Within r²SCAN, Pb₂Th (P4/nmm, no. 129) is found to have a unit cell volume (Z = 2) of 187.4 Å³. CsLaO₁₂P₄ (P2₁, no. 4) was studied in vdW-DF-cx, where its unit cell volume (36 atoms) equals 589.7 Å³. C₂Hf₂Nb₄P₃Sn (P6̄m2, no. 187) was studied in r²SCAN, where its unit cell volume (Z = 1) equals 187.6 Å³. Within PBEsol, OsO₂ (osmium dioxide) (P4₂/mnm, no. 136) is found to have a unit cell volume (6 atoms) of 63.12 Å³ and a volume per atom of 10.52 Å³. Pb₂ScNbO₆ (lead scandium niobate) (Pmm2, no. 25) was studied in rev-vdW-DF2, where its unit cell volume (Z = 1) equals 138.6 Å³. C₂NZr₃ (I4/mmm, no. 139) was studied in PBEsol, where its unit cell volume equals 149.1 Å³ and its number of atoms in the cell equals 12. AlB2-type MgB2 (P6/mmm) was studied in r²SCAN, where its unit cell volume equals 28.67 Å³ and its number of formula units Z equals 1. As₂In₄PSb (Cm, no. 8) was studied in PBE, where its unit cell volume equals 493.7 Å³ and its number of atoms in the cell equals 16. Within revPBE, AgNaO (P4/mmm, no. 123) is found to have a unit cell volume of 51.31 Å³ and a number of atoms in the cell of 3. Within PET-OMat-S (machine-learned potential), Zr3PdNi3As4 (Pm) is found to have a unit cell volume (11 atoms) of 185.3 Å³. Within r2SCAN+U, CaMn₂O₄ (I4₁/a, no. 88) is found to have a unit cell volume of 342.2 Å³, a number of formula units Z of 4 and a volume per atom of 12.22 Å³. Within r²SCAN, Ag₂SSe₂Zr (C2/m, no. 12) is found to have a unit cell volume of 564.2 Å³ and a number of atoms in the cell of 24. Within rVV10, Hf₂PtS₄Te₂ (Cm, no. 8) is found to have a unit cell volume of 441.0 Å³, a number of formula units Z of 2 and a volume per atom of 24.50 Å³. HgLi₄N₂ (R3̄m, no. 166) was studied in vdW-DF2, where its unit cell volume (hexagonal axes) equals 245.6 Å³ and its number of atoms in the cell equals 21. Cs2PdHgI5Cl (Fmm2) was studied in SevenNet-0 (machine-learned potential), where its unit cell volume equals 1730 Å³ and its number of atoms in the cell equals 40. B₂GaIn₄Sb₇ (Imm2, no. 44) was studied in PBEsol, where its unit cell volume (Z = 2) equals 787.7 Å³. Ba2YNbO6 (Fm-3m) was studied in HSE06, where its unit cell volume (40 atoms) equals 600.0 Å³. GaNi₂Y₂ (Immm, no. 71) was studied in r²SCAN, where its unit cell volume equals 183.6 Å³ and its number of formula units Z equals 2. Ru₃V (Pm3̄m, no. 221) was studied in HSE06, where its unit cell volume (4 atoms) equals 52.73 Å³ and its volume per atom equals 13.18 Å³. zinc blende gallium arsenide (F4̄3m, no. 216) was studied in GFN1-xTB (tight binding), where its unit cell volume (8 atoms) equals 192.6 Å³ and its volume per atom equals 24.08 Å³. Within r2SCAN+rVV10, KPu2Cl7 (Cmmm) is found to have a unit cell volume (20 atoms) of 640.8 Å³ and a volume per atom of 32.04 Å³. Within HSE06, Al₃Cu₃Hf₃Ir₂Ni (Imm2, no. 44) is found to have a unit cell volume (Z = 2) of 360.1 Å³. Within LDA, AgSeF6 (Fm-3m) is found to have a unit cell volume of 547.7 Å³ and a number of atoms in the cell of 32. Within LDA, LaRhTl4Si2 (P4/mmm) is found to have a unit cell volume (8 atoms) of 179.7 Å³. Ti3GeC2 (P63/mmc) was studied in r2SCANh, where its unit cell volume equals 146.0 Å³, its number of formula units Z equals 2 and its volume per atom equals 12.17 Å³. Within PET-OMat-S+D3(BJ) (machine-learned potential), theta-alumina (C2/m, no. 12) is found to have a unit cell volume of 189.3 Å³ and a number of formula units Z of 4. Within PBE+D3(BJ), CaF₄Sr (P4/mmm, no. 123) is found to have a unit cell volume of 91.54 Å³ and a number of formula units Z of 1. IrV₃Zr₂ (R3̄m, no. 166) was studied in AM05, where its unit cell volume (hexagonal axes) equals 289.3 Å³ and its number of formula units Z equals 3. Within PBEsol, AgCrS₄Zr (P2/m, no. 10) is found to have a unit cell volume of 137.3 Å³ and a number of formula units Z of 1. Within r²SCAN, MnRu₄Ta₅ (P4/mmm, no. 123) is found to have a unit cell volume (10 atoms) of 154.4 Å³. Within r²SCAN, FeGeK₂Te₄ (I4̄2m, no. 121) is found to have a unit cell volume of 525.9 Å³ and a number of atoms in the cell of 16. TaW3 (Fm-3m) was studied in HSE06, where its unit cell volume equals 259.8 Å³, its number of formula units Z equals 4 and its volume per atom equals 16.24 Å³.